{"compound": "ScTaFe2", "space_group": "P4/mmm", "method": "DFT-r2SCAN", "distance to the convex hull [meV per atom]": 103, "cohesive energy (E_coh) [eV/atom]": 5.35, "DOS(EF) [per eV per atom]": 0.30, "bare Sommerfeld coefficient [mJ/(mol K²)]": 2.80, "volumetric mass density [g/cm^3]": 9.58, "ΔEf with SOC [eV/atom]": -0.030}
{"compound": "Zr₂Co₁₂As₇", "space_group": "No. 174", "method": "DFT-r2SCAN", "distance to the convex hull [meV per atom]": 16, "cohesive energy (E_coh) [eV/atom]": 4.54, "DOS(EF) [per eV per atom]": 0.23, "bare Sommerfeld coefficient [mJ/(mol K²)]": 11.3, "volumetric mass density [g/cm^3]": 8.66}
{"compound": "YPt₃B", "space_group": "No. 11", "method": "DFT-r2SCAN", "distance to the convex hull [meV per atom]": 85, "cohesive energy (E_coh) [eV/atom]": 6.39, "DOS(EF) [per eV per atom]": 0.24, "bare Sommerfeld coefficient [mJ/(mol K²)]": 2.80, "volumetric mass density [g/cm^3]": 14.43, "ΔEf with SOC [eV/atom]": -0.888}
{"compound": "Ag₂CdVTe₄", "space_group": "No. 121", "system": "uniaxial strain ε = -0.5% along [001]", "method": "PBEsol+DMFT", "γel [mJ/(mol K²)]": 32.192}
{"compound": "Ta₄CoW₅", "space_group": "No. 123", "system": "at the lattice parameters of Ta₄NbW₅", "method": "PBEsol+DMFT", "γel [mJ/(mol K²)]": 45.52}
{"compound": "VCr₂Ge", "space_group": "No. 131", "method": "DFT-r2SCAN", "distance to the convex hull [meV per atom]": 44, "cohesive energy (E_coh) [eV/atom]": 4.02, "DOS(EF) [per eV per atom]": 0.49, "bare Sommerfeld coefficient [mJ/(mol K²)]": 4.64, "volumetric mass density [g/cm^3]": 7.42}
{"compound": "Hf₃GeC", "space_group": "No. 63", "method": "a learned potential, harmonic, at constant volume, without any electrons' part, on a structure that the potential relaxed and DFT didn't", "harmonic phonon heat capacity at 298 K calculated with a machine-learned potential [J/(mol K)]": 109.5}
{"compound": "Sr2LaYS4", "space_group": "P2/m", "method": "r2SCAN+rVV10", "distance to the convex hull [meV per atom]": 53, "cohesive energy (E_coh) [eV/atom]": 5.48, "DOS(EF) [per eV per atom]": 0.38, "bare Sommerfeld coefficient [mJ/(mol K²)]": 7.20, "volumetric mass density [g/cm^3]": 4.45}
{"compound": "Ba₂Pt₄AgIn₃", "space_group": "No. 115", "method": "DFT-r2SCAN", "distance to the convex hull [meV per atom]": 38, "cohesive energy (E_coh) [eV/atom]": 4.37, "DOS(EF) [per eV per atom]": 0.47, "bare Sommerfeld coefficient [mJ/(mol K²)]": 11.0, "volumetric mass density [g/cm^3]": 10.37, "ΔEf with SOC [eV/atom]": -0.647}
{"compound": "Ba₂Au", "space_group": "No. 225", "method": "DFT-r2SCAN", "distance to the convex hull [meV per atom]": 38, "cohesive energy (E_coh) [eV/atom]": 3.02, "DOS(EF) [per eV per atom]": 1.20, "bare Sommerfeld coefficient [mJ/(mol K²)]": 8.46, "volumetric mass density [g/cm^3]": 6.28, "ΔEf with SOC [eV/atom]": -0.533}
{"compound": "Sc₂CoIr", "space_group": "No. 123", "method": "DFT-r2SCAN", "distance to the convex hull [meV per atom]": 17, "cohesive energy (E_coh) [eV/atom]": 5.72, "DOS(EF) [per eV per atom]": 0.25, "bare Sommerfeld coefficient [mJ/(mol K²)]": 2.32, "volumetric mass density [g/cm^3]": 8.77, "ΔEf with SOC [eV/atom]": -0.738}
{"compound": "FeSb₂Se₄", "space_group": "No. 12", "method": "r2SCAN+rVV10", "phonon entropy at 50 K [J/(mol K)]": 46.2, "phonon entropy at 100 K [J/(mol K)]": 120.4, "phonon entropy at 200 K [J/(mol K)]": 224.7, "phonon entropy at 298 K [J/(mol K)]": 291.2, "phonon entropy at 600 K [J/(mol K)]": 410.9, "phonon entropy at 1000 K [J/(mol K)]": 499.8}
{"compound": "TbScGe", "space_group": "No. 139", "method": "DFT-r2SCAN", "distance to the convex hull [meV per atom]": 0.0, "DOS(EF) [per eV per atom]": 0.54, "bare Sommerfeld coefficient [mJ/(mol K²)]": 3.81, "volumetric mass density [g/cm^3]": 6.57, "total mag. moment w/o 4f contribution [μB per formula unit]": 0.90}
{"compound": "Ti₄Ni₂Pd₃", "space_group": "No. 12", "method": "DFT-r2SCAN", "distance to the convex hull [meV per atom]": 81, "cohesive energy (E_coh) [eV/atom]": 4.92, "DOS(EF) [per eV per atom]": 0.89, "bare Sommerfeld coefficient [mJ/(mol K²)]": 18.90, "volumetric mass density [g/cm^3]": 8.03}
{"compound": "Mg2Ag6Zn3", "space_group": "C2/m", "method": "DFT-r2SCAN", "distance to the convex hull [meV per atom]": 57, "cohesive energy (E_coh) [eV/atom]": 2.33, "DOS(EF) [per eV per atom]": 0.28, "bare Sommerfeld coefficient [mJ/(mol K²)]": 7.2, "volumetric mass density [g/cm^3]": 7.96}
{"compound": "Y₂Ni₄Zn₅", "space_group": "No. 69", "method": "DFT-r2SCAN", "distance to the convex hull [meV per atom]": 66, "cohesive energy (E_coh) [eV/atom]": 3.45, "DOS(EF) [per eV per atom]": 0.51, "bare Sommerfeld coefficient [mJ/(mol K²)]": 13.3, "volumetric mass density [g/cm^3]": 7.12}